La<sub>2</sub>S<sub>2</sub>Te (Immm)
functional: GGA-PBEsol
volume of the unit cell (Z = 2): 348.0 Å³

Sr3RhO5 (P21/m)
functional: r²SCAN
volume of the conventional unit cell: 267.7 Å³
number of atoms in the cell: 18

TiPdSi<sub>2</sub> (P2<sub>1</sub>/m)
functional: PET-OMAD-S (machine-learned potential)
remark: doubtful: it relaxed to a cell whose proportions differ from the given one's by over 8%
unit cell volume (Z = 2): 117.0 Å³

BeCd<sub>3</sub>S<sub>4</sub> (P-43m)
functional: r²SCAN+D4
unit cell volume (Z = 1): 175.1 Å³

In<sub>2</sub>PAs (C2/m)
functional: PET-OMat-S (machine-learned potential)
volume of the unit cell: 179.7 Å³
number of formula units Z: 2

MnZnS<sub>2</sub> (P3m1)
functional: SevenNet-l3i5 (machine-learned potential)
remark: not the ground state
volume of the unit cell: 85.07 Å³
number of atoms in the cell: 4

ordered Ba<sub>0.5</sub>Sr<sub>0.5</sub>HfN<sub>2</sub> (P2<sub>1</sub>)
functional: r²SCAN
volume of the conventional unit cell (16 atoms): 316.2 Å³

Au<sub>2</sub>Bi<sub>3</sub> (P6<sub>3</sub>/mmc)
functional: r²SCANh
unit-cell volume (10 atoms): 272.6 Å³
volume per atom: 27.26 Å³